r2SCAN+rVV10 predicts that a (001) slab of SnPt3HfSc2Sb2 [#115] has a surface electron affinity (semilocal DFT) of 3.42 eV and a surface ionization potential (semilocal DFT) of 4.21 eV.
r2SCAN+rVV10 predicts that the (001) surface of GaVI2Br [Pnma] has a surface electron affinity (semilocal DFT) of 3.29 eV and a surface ionization potential (semilocal DFT) of 5.00 eV.
r2SCAN+rVV10 gives a (110) slab of Sn4CaTe5 [#139] (remark: about 0.8 eV more on a face of like energy) a surface electron affinity (semilocal DFT) of 3.58 eV and a surface ionization potential (semilocal DFT) of 3.98 eV.
r2SCAN+rVV10 predicts that a (10-1) slab of Ti2PbO6 [#12] (remark: about 0.3 eV more on a face of like energy) has a surface electron affinity (semilocal DFT) of 6.11 eV and a surface ionization potential (semilocal DFT) of 7.55 eV.
r2SCAN+rVV10 gives a (021) slab of Sc3BO6 [#36] a surface electron affinity (semilocal DFT) of 2.19 eV and a surface ionization potential (semilocal DFT) of 6.52 eV.
r2SCAN+rVV10 gives a (0001) slab of Ge3As2Se6 [#166] a surface electron affinity (semilocal DFT) of 4.35 eV and a surface ionization potential (semilocal DFT) of 4.68 eV.
r2SCAN gives a (110) slab of ZnBeSi2P4 [#82] a surface electron affinity (semilocal DFT) of 4.16 eV and a surface ionization potential (semilocal DFT) of 5.73 eV.
r2SCAN gives the (110) surface of Pb2HfTiO6 [I4mm] a surface electron affinity (semilocal DFT) of 2.48 eV and a surface ionization potential (semilocal DFT) of 5.13 eV.